Calculated properties

compound; space group; functional; result
Ag7MnTiV7O8F32; P1; r2SCAN; unit cell volume (56 atoms) 731.4 Å³
rhombohedral Cu3Y2Zn; No. 166; r2SCAN+SOC; "cell volume V (hexagonal axes) 311.8 Å³; number of atoms in the cell 18"
monoclinic S; No. 15; r2SCAN+D3(BJ); volume of the conventional unit cell (8 atoms) 196.2 Å³
orthorhombic Al8CoCuPtRh; No. 65; PET-OMat-S (machine-learned potential); "unit cell volume 397.2 Å³; number of formula units Z 2; volume per atom 16.55 Å³"
cubic GeIrMnRu; No. 216; r2SCAN+rVV10; "cell volume 216.0 Å³; number of atoms in the cell 16; volume per atom 13.50 Å³"
orthorhombic Au2BaCu2Ni2Sn2Zn; No. 65; r2SCAN; unit cell volume (Z = 4) 811.6 Å³
cubic CGa2Sc6; No. 225; r2SCAN; cell volume (Z = 4) 697.0 Å³
cubic Cs2I6Tc; No. 225; r2SCAN+rVV10; "cell volume 1478 Å³; number of formula units Z 4"